DFT results

| crystal | space group | theory | remark | result |
|---|---|---|---|---|
| tetragonal ordered Cs0.5K0.5HCl2 | #97 | OFR2 | - | unit cell volume (16 atoms) 416.3 Å³ |
| cubic Na7O6V | #198 | r2SCANh | - | unit cell volume 772.8 Å³; number of atoms in the cell 56; volume per atom 13.80 Å³ |
| orthorhombic CoNi2Sc2 | #71 | r2SCAN meta-GGA | - | unit cell volume (Z = 2) 152.5 Å³ |
| monoclinic CCa3N2Te2 | #12 | r2SCAN meta-GGA | - | unit cell volume 377.9 Å³; number of atoms in the cell 16; volume per atom 23.62 Å³ |
| 2H-SnS2 | P-3m1 | AM05 | it relaxed far from the starting structure | unit cell volume (3 atoms) 117.1 Å³ |
| rhombohedral FeSe | #166 | DFT (PBEsol) | - | unit cell volume (hexagonal axes) 92.67 Å³; number of formula units Z 3 |
| alpha-MgO4S | - | DFT (PBEsol) | - | unit cell volume (Z = 4) 265.1 Å³ |
| Hf2OSe | R3m | HSE06 hybrid DFT | - | unit cell volume (hexagonal axes) 183.4 Å³; number of formula units Z 3; volume per atom 15.29 Å³ |
| Sr2CaAg3 | P-3m1 | PET-OMAD-S (machine-learned potential) | - | unit cell volume (Z = 2) 323.7 Å³; volume per atom 26.98 Å³ |
| tetragonal AlZr | #123 | PET-OMAD-S (machine-learned potential) | - | unit cell volume 37.55 Å³; number of formula units Z 1 |
| tetragonal BiSbTi2Zr2 | #107 | SevenNet-0 (machine-learned potential) | - | unit cell volume 256.0 Å³; number of formula units Z 2 |
| BaAcO2I | I4mm | optB86b-vdW | - | unit cell volume 265.3 Å³; number of formula units Z 2 |